Computed values

silver(I) metaphosphate (Pnma, No. 62)
functional: r2SCAN
mean Bader charge (Ag): 0.72 e
mean Bader charge (P): 3.86 e
mean Bader charge (O): -1.52 e

ordered Hf0.5Ti0.5Pd2Zn (P4/mmm, No. 123)
functional: r2SCAN
mean Bader charge (Hf): 1.81 e
mean Bader charge (Ti): 1.54 e
mean Bader charge (Pd): -0.95 e
mean Bader charge (Zn): 0.23 e

Ra2MnSi2O7 (P-421m, No. 113)
functional: r²SCAN+U
mean Bader charge (Ra): 1.68 e
mean Bader charge (Mn): 1.51 e
mean Bader charge (Si): 3.30 e
mean Bader charge (O): -1.64 e

AgSn2Se4 (I-4, No. 82)
functional: r²SCAN+rVV10
mean Bader charge (Ag): 0.29 e
mean Bader charge (Sn): 1.10 e
mean Bader charge (Se): -0.62 e

MgAlC (R-3m, No. 166)
functional: r²SCAN+rVV10
mean Bader charge (Mg): 0.93 e
mean Bader charge (Al): 2.35 e
mean Bader charge (C): -3.27 e

La5Rh2Sb (I4/mcm, No. 140)
functional: r2SCAN
mean Bader charge (La): 1.11 e
mean Bader charge (Rh): -1.87 e
mean Bader charge (Sb): -1.81 e

C9H6FNO3S (P-1, No. 2)
functional: r²SCAN+rVV10
mean Bader charge (C): 0.09 e
mean Bader charge (H): 0.08 e
mean Bader charge (O): -1.14 e
mean Bader charge (N): -0.54 e
mean Bader charge (S): 3.36 e
mean Bader charge (F): -0.72 e

CaVOS2 (C2/m, No. 12)
functional: r2SCAN
mean Bader charge (Ca): 1.57 e
mean Bader charge (V): 1.77 e
mean Bader charge (O): -1.25 e
mean Bader charge (S): -1.05 e

Ti8IrPd3 (P4/mmm)
functional: r2SCAN
mean Bader charge (Ir): -1.82 e
mean Bader charge (Pd): -1.48 e

Sr3Zn8Ga3 (C2/m, No. 12)
functional: r2SCAN
mean Bader charge (Sr): 1.32 e
mean Bader charge (Zn): -0.28 e
mean Bader charge (Ga): -0.57 e

ScCoRuSi (F-43m)
functional: r2SCAN
mean Bader charge (Sc): 1.46 e
mean Bader charge (Co): -0.43 e
mean Bader charge (Ru): -1.04 e
mean Bader charge (Si): 0.01 e

ordered Rb0.5K0.5ZnAs (P-3m1, No. 164)
functional: r²SCAN+rVV10
mean Bader charge (Rb): 0.74 e
mean Bader charge (K): 0.76 e
mean Bader charge (Zn): 0.37 e
mean Bader charge (As): -1.12 e

C16H16BFeP (P-1, No. 2)
functional: r²SCAN+rVV10
mean Bader charge (Fe): 0.83 e
mean Bader charge (B): 1.72 e
mean Bader charge (C): -0.22 e
mean Bader charge (P): 1.71 e
mean Bader charge (H): -0.05 e

germanium(II) telluride (R-3m, No. 166)
functional: r²SCAN+rVV10
mean Bader charge (Ge): 0.31 e
mean Bader charge (Te): -0.31 e

Zr4NiRu3 (Pmmm, No. 47)
functional: r2SCAN
mean Bader charge (Zr): 1.50 e
mean Bader charge (Ni): -1.15 e
mean Bader charge (Ru): -1.62 e

ordered Ba0.5Sr0.5InCl3 (R3, No. 146)
functional: r²SCAN+rVV10
mean Bader charge (Ba): 1.60 e
mean Bader charge (Sr): 1.63 e
mean Bader charge (In): 0.76 e
mean Bader charge (Cl): -0.79 e

Y6As5F (C2/m, No. 12)
functional: r2SCAN
mean Bader charge (Y): 1.78 e
mean Bader charge (As): -1.95 e
mean Bader charge (F): -0.93 e

CoGaO3 (R-3, No. 148)
functional: r²SCAN+U
mean Bader charge (Co): 1.53 e
mean Bader charge (Ga): 1.99 e
mean Bader charge (O): -1.17 e

Ti2Ni2Pt (P4/mbm, No. 127)
functional: r2SCAN
mean Bader charge (Ti): 1.48 e
mean Bader charge (Ni): -0.89 e
mean Bader charge (Pt): -1.19 e

Sr2IrPd3Ge4 (P-4m2)
functional: r2SCAN
mean Bader charge (Sr): 1.41 e
mean Bader charge (Ir): -0.90 e
mean Bader charge (Pd): -0.70 e
mean Bader charge (Ge): 0.05 e

bismuth ruthenium oxide (Fd-3m, No. 227)
functional: r2SCAN
mean Bader charge (Bi): 2.00 e
mean Bader charge (Ru): 1.86 e
mean Bader charge (O): -1.10 e

Ba3Tl4Sb4 (Immm, No. 71)
functional: r²SCAN+rVV10
mean Bader charge (Ba): 1.32 e
mean Bader charge (Tl): -0.02 e
mean Bader charge (Sb): -0.96 e

Rb2SrCl4 (Pbam, No. 55)
functional: r²SCAN+rVV10
mean Bader charge (Rb): 0.86 e
mean Bader charge (Sr): 1.63 e
mean Bader charge (Cl): -0.84 e